Within r2SCAN+rVV10, monoclinic SiP4SeCl2 (No. 14) is found to have a unit-cell volume of 834.9 Å³, a number of atoms in the cell of 32 and a volume per atom of 26.09 Å³. Within PBE+U, MnTiO3 (R3c) is found to have a unit-cell volume (hexagonal axes, 30 atoms) of 334.8 Å³. PbSi4C5 (R3m) was studied in PET-MAD-S 1.6 (machine-learned potential), where its unit-cell volume (hexagonal axes, 30 atoms) equals 355.6 Å³. Within vdW-DF3-opt1, tetragonal LaCuZnGa2 (No. 119) is found to have a unit-cell volume (Z = 2) of 184.3 Å³ and a volume per atom of 18.43 Å³. monoclinic Ba6S5 (No. 12) was studied in DFT-PBEsol, where its unit-cell volume (Z = 2) equals 764.5 Å³ and its volume per atom equals 34.75 Å³. GaAs (P63/mmc) was studied in PET-OMAD-S (machine-learned potential), where its unit-cell volume equals 75.93 Å³, its number of atoms in the cell equals 4 and its volume per atom equals 18.98 Å³. trigonal PdAuAgIn2 (No. 156) was studied in DFT-r2SCAN, where its unit-cell volume (5 atoms) equals 101.1 Å³. trigonal ordered Mg0.5Cd0.5S0.25Se0.75 (No. 156) was studied in HISS, where its unit-cell volume (8 atoms) equals 211.4 Å³.